First-principles data

Crystal	Space group	Theory	Calculated least direct gap [eV]	Calculated band gap with spin-orbit coupling [eV]
LaPuO2Te	I4mm, No. 107	r2SCAN	0.49	0.42